Calculated properties

## CuAu-ordered InAlAs2 in P-4m2, No. 115
r2SCAN meta-GGA results
ρ_calc: 4.75 g/cm^3
energy relative to competing phases: 14 meV per atom
E_coh: 3.42 eV/atom

## RbC2O2 in C2/m, No. 12
r2SCAN meta-GGA results
static εr: 5.5